DFT results

Compound	Space group	System	Theory	Remark	Result
Sc4AsTe3	Cmmm	-	GGA-PBEsol	-	ΔE$_{f}$ -1.27 eV atom⁻¹
YMg2Co	P-1	-	r²SCAN	-	density of states at the Fermi level 0.64 per eV per atom
rhombohedral Sn$_{5}$Te$_{6}$	R$\bar{3}$m	-	r²SCAN	-	atomic volume 32.7 A^3/atom
MgY2Cu2	P4/mbm	neutral Mg vacancy, 30-atom cell, from the pure elements	DFT-LDA	doubtful: it includes the strain energy of another functional's geometry	defect formation energy 1.81 eV